| Compound | Space group | Case | Theory | Electronic DOS in a window of about ±0.4 eV centered on the Fermi energy [states/eV per atom] |
|---|---|---|---|---|
| Hf2TiRu | P4/mmm | - | r2SCAN | 1.053 |
| BaSrGa6Al2 | P4mm | 1 + 1 superlattice | vdW-DF | 0.283 |